MoWSi4 (Cmmm)
functional: PET-OMAD-S (machine-learned potential)
cell volume V (12 atoms): 159.9 Å³

BaCaMg4Bi4 (Cmmm)
functional: DFT-r2SCAN
unit-cell volume (20 atoms): 623.0 Å³

CsSrIrH6 (F-43m)
functional: DFT-r2SCAN
volume of the conventional unit cell: 548.6 Å³
number of atoms in the cell: 36

MgPd2Sb (Fm-3m)
functional: DFT-PBEsol
conventional cell volume: 268.8 Å³
number of atoms in the cell: 16

Li2Mg2Rh2B (I4/mmm)
functional: DFT-r2SCAN
cell volume (14 atoms): 235.3 Å³
volume per atom: 16.81 Å³

cubic Laves phase GdIr2
functional: vdW-DF-cx
cell volume (Z = 8): 426.5 Å³

2H-WTe2 (P63/mmc)
functional: LDA+SOC
cell volume V: 144.6 Å³
number of atoms in the cell: 6

VFeRu2 (Fm-3m)
functional: DFT-PBE
conventional cell volume (Z = 4): 214.6 Å³

CaAg2 (Imma)
functional: optB86b-vdW
cell volume V: 271.7 Å³
number of atoms in the cell: 12

YRu2PtSi2 (Imma)
functional: DFT-r2SCAN
unit cell volume (Z = 4): 383.5 Å³

Mg2AgSn (P4/mmm)
functional: DFT-r2SCAN
unit-cell volume (Z = 1): 81.68 Å³

Au4SnBi (F-43m)
functional: DFT-r2SCAN
unit cell volume: 508.8 Å³
number of formula units Z: 4

Ti4CoZn3 (P4/mmm)
functional: DFT-r2SCAN
cell volume V: 119.4 Å³
number of atoms in the cell: 8

CrVTeBr3 (Pmm2)
functional: r2SCAN+U+rVV10
conventional cell volume: 159.1 Å³
number of formula units Z: 1
volume per atom: 26.52 Å³

RbAuS2 (P4/mbm)
functional: DFT-r2SCAN
unit cell volume (8 atoms): 214.6 Å³

BaZn2N2 (P-3m1)
functional: PET-OMAD-S (machine-learned potential)
volume of the unit cell (Z = 1): 71.88 Å³

ThZn4 (I4/mmm)
functional: DFT-r2SCAN
unit-cell volume (10 atoms): 184.8 Å³

Mg6Rh2Pt (P-3m1)
functional: DFT-r2SCAN
unit-cell volume (9 atoms): 149.8 Å³

Ga2Sn2O5 (Cccm)
functional: r2SCAN+rVV10
cell volume (72 atoms): 1098 Å³
volume per atom: 15.25 Å³

Cs4Os2OCl10 (Pbca)
functional: r2SCAN+rVV10
cell volume V (Z = 4): 1986 Å³

BaSrCu4O4 (I-4m2)
functional: PET-OMAD-S (machine-learned potential)
volume of the conventional unit cell: 305.3 Å³
number of formula units Z: 2

TiWIrCu (P4mm)
functional: PET-OMAD-S (machine-learned potential)
cell volume (Z = 1): 57.08 Å³

ZrTe2 (Fd-3m)
functional: MACE-MPA-0 (machine-learned potential)
unit cell volume (48 atoms): 1587 Å³

BaCaSn (P-1)
functional: DFT-r2SCAN
unit cell volume (6 atoms): 240.8 Å³

Sn2Si3CGe4 (R3m)
functional: DFT-PBE
cell volume (hexagonal axes, Z = 3): 679.7 Å³

RbAuCl3 (C2/m)
functional: r2SCAN+rVV10
unit cell volume (20 atoms): 562.0 Å³

TiNiAs (Pnma)
functional: DFT-r2SCAN
conventional cell volume: 163.1 Å³
number of formula units Z: 4

Pd3Rh (Pm-3m)
functional: rev-vdW-DF2
volume of the unit cell (4 atoms): 59.34 Å³

PbZrN2 (P4/nmm)
functional: CHGNet 0.3.0 (machine-learned potential)
cell volume V: 135.8 Å³
number of formula units Z: 2

AlS (C2/m)
functional: HSE06+D3(BJ)
unit-cell volume (Z = 4): 167.8 Å³

body-centered tetragonal Sn (I4/mmm)
functional: vdW-DF3-opt1
cell volume V: 53.24 Å³
number of atoms in the cell: 2
volume per atom: 26.62 Å³

cubic perovskite SrZrO3
functional: optB88-vdW
unit cell volume (5 atoms): 72.74 Å³
volume per atom: 14.55 Å³